Q: What does DFT (PBEsol) give for the (010) NbRh surface [#11] (13.6 Å thin film)?
A: The vacuum work function is 4.58 eV.

Q: What does r2SCAN meta-GGA give for CrHf₄N₅ [#166]?
A: The compression modulus is 272 GPa.

Q: What does r2SCAN meta-GGA give for Na₃AsS₄ (sodium thioarsenate) [#114]?
A: The formation energy is -0.93 eV/atom.

Q: What does r2SCAN meta-GGA give for YTiAu₄ [#123]?
A: The fractional change in magnetic moment per fractional change in volume is 2.51 and the bulk modulus −V(∂P/∂V) is 129 GPa.